orthorhombic K$_3$Ag$_2$Cl$_5$ (Imm2) by r²SCAN+rVV10 -> calculated density 3.24 g cm⁻³, E$_{coh}$ 3.18 eV per atom
orthorhombic Pb$_2$SnF$_6$ (Pmc2$_1$) by r²SCAN+rVV10 -> calculated density 7.54 g cm⁻³, decomposition energy (negative if stable) 29 meV/atom, E$_{coh}$ 4.19 eV per atom
fluorite-type CoSi$_2$ (Fm$\bar{3}$m), uniaxial [001] strain of +0.75% by PBEsol -> calculated density 5.091 g cm⁻³, average nearest-neighbor distance 2.302 angstrom, minimum distance from Si to its nearest neighbors 2.302 angstrom, longest Si–X distance (X = first-shell neighbor) 2.302 angstrom, mean strain normal to the load axis -0.282 % [expt.: unstrained CoSi2 (fluorite, Fm-3m): density 4.94 g/cm³ (pycnometry)]
rhombohedral MgIn$_2$Se$_4$ (R$\bar{3}$m) by r2SCAN -> calculated density 4.84 g cm⁻³, decomposition energy (negative if stable) -16 meV/atom, E$_{coh}$ 3.31 eV per atom
tetragonal CdSiN$_2$ (I$\bar{4}$2d) by r2SCAN -> calculated density 5.95 g cm⁻³, decomposition energy (negative if stable) 23 meV/atom, E$_{coh}$ 4.56 eV per atom
trigonal KNi$_2$CrO$_6$ (P$\bar{3}$1m) by r²SCAN+rVV10 -> calculated density 3.85 g cm⁻³, decomposition energy (negative if stable) 111 meV/atom, E$_{coh}$ 4.73 eV per atom
rhombohedral Hf$_2$MoRe$_3$ (R$\bar{3}$m) by r2SCAN -> calculated density 16.18 g cm⁻³, E$_{coh}$ 7.18 eV per atom, density of states at the Fermi energy 0.886 per eV per atom
tetragonal Li$_2$NiGa$_4$ (P4/mmm) by r2SCAN -> calculated density 5.47 g cm⁻³, E$_{coh}$ 3.03 eV per atom, density of states at the Fermi energy 0.27 per eV per atom